Within MACE-MPA-0 (machine-learned potential), rhombohedral Al₃B₂P₂As₃ (space group R3m) is found to have a conventional cell volume (hexagonal axes, Z = 3) of 564.1 Å³ and a volume per atom of 18.80 Å³. tetragonal ScZrZn₂ (space group P4/mmm) was studied in MS1, where its conventional cell volume equals 74.10 Å³ and its number of formula units Z equals 1.